CuNiSn8 (No. 21); DFT (PBEsol); volume of the unit cell: 453.3 Å³; number of formula units Z: 2
ZnN6 (No. 14); rev-vdW-DF2; volume of the unit cell (Z = 4): 387.0 Å³
Mg3CdS3Se (No. 8); DFT (PBEsol); volume of the unit cell: 382.8 Å³; number of formula units Z: 2
PbHfS3 (No. 161); PET-OMat-S (machine-learned potential); volume of the unit cell (hexagonal axes): 729.5 Å³; number of atoms in the cell: 30
Hf3PtS3Se5 (No. 156); rVV10; volume of the unit cell: 284.8 Å³; number of atoms in the cell: 12
Li9B6As (No. 193); r2SCAN+rVV10; volume of the unit cell: 393.6 Å³; number of atoms in the cell: 32; volume per atom: 12.30 Å³
Os2PtBe (No. 99); DFT (r2SCAN); volume of the unit cell (4 atoms): 51.04 Å³; volume per atom: 12.76 Å³
MgZnGeS4 (No. 82); DFT (r2SCAN); volume of the unit cell: 304.9 Å³; number of formula units Z: 2
TaMoGeB2 (No. 59); DFT (r2SCAN); volume of the unit cell: 115.7 Å³; number of formula units Z: 2
La2LuScO6 (No. 187); DFT-LDA; volume of the unit cell (Z = 1): 149.1 Å³
ScGaBr6 (No. 225); DFT (PBEsol); volume of the unit cell: 1088 Å³; number of formula units Z: 4
fluorite-type lutetium dihydride; PET-OMat-S (machine-learned potential); volume of the unit cell (12 atoms): 126.1 Å³; volume per atom: 10.51 Å³
Y2MnZrS6 (No. 146); DFT (r2SCAN); volume of the unit cell (hexagonal axes, Z = 3): 689.2 Å³; volume per atom: 22.97 Å³
Y2Fe3Si (P63/mmc); DFT (r2SCAN); volume of the unit cell (Z = 2): 199.2 Å³
W5TaN6 (No. 156); AM05; volume of the unit cell: 140.3 Å³; number of atoms in the cell: 12
Pt3PdGeSi3 (Pm); DFT (PBE); volume of the unit cell: 126.6 Å³; number of atoms in the cell: 8
manganese silicon telluride (Mn3Si2Te6) (No. 163); DFT (r2SCAN) (remark: not the ground state); volume of the unit cell: 627.0 Å³; number of formula units Z: 2
RbVP2O8 (No. 12); DFT (PBEsol); volume of the unit cell (Z = 2): 349.7 Å³; volume per atom: 14.57 Å³
Ba3MoO6 (No. 14); DFT (r2SCAN); volume of the unit cell (20 atoms): 337.8 Å³
Cs2TaBiO6 (No. 225); DFT (r2SCAN); volume of the unit cell: 599.0 Å³; number of formula units Z: 4
Mn2Fe7 (No. 164); DFT (r2SCAN); volume of the unit cell (Z = 1): 112.6 Å³
Pb2TeBr2 (No. 12); HSEsol; volume of the unit cell (20 atoms): 731.2 Å³
NiSb2 (Pnnm); PET-OMat-S (machine-learned potential); volume of the unit cell (Z = 2): 128.9 Å³
HfTiAs2Br2 (No. 6); DFT-LDA; volume of the unit cell: 136.0 Å³; number of formula units Z: 1; volume per atom: 22.67 Å³